Calculated properties

When GaGeO6Si (P2) is calculated with DFT-LDA, the cell volume V (9 atoms) is 144.5 Å³.

When Fe2Ir3Ti (P-3m1) is calculated with DFT (r2SCAN), the conventional cell volume is 166.4 Å³ and the number of formula units Z is 2.